Computed values

a-Fe55P24Co21
functional: DFT (r2SCAN)
remark: a learned potential made the glass; this method failed its lab check
lattice thermal conductivity κL at room temperature: 0.89 W/m·K

a-Co86Zr8B6
functional: DFT (r2SCAN)
remark: a learned potential made the glass; this method failed its lab check
lattice thermal conductivity κL at room temperature: 0.89 W/m·K

a-Fe0.5Ta0.5
functional: DFT (r2SCAN)
remark: a learned potential made the glass; this method failed its lab check
lattice thermal conductivity κL at room temperature: 0.46 W/m·K

amorphous Co89P11
functional: DFT (r2SCAN)
remark: a learned potential made the glass; some cells are partly ordered; this method failed its lab check
lattice thermal conductivity κL at room temperature: 0.94 W/m·K

a-Fe42Co34B24
functional: DFT (r2SCAN)
remark: a learned potential made the glass; this method failed its lab check
lattice thermal conductivity κL at room temperature: 0.93 W/m·K

a-Ni83B17
functional: DFT (r2SCAN)
remark: a learned potential made the glass; this method failed its lab check
lattice thermal conductivity κL at room temperature: 0.99 W/m·K

a-Fe65Al20B15
functional: DFT (r2SCAN)
remark: a learned potential made the glass; this method failed its lab check
lattice thermal conductivity κL at room temperature: 0.84 W/m·K